Computed values

compound; symmetry; method; calculated band-gap energy [eV]
Nb3V2Zr; Imm2; r2SCAN; 0.0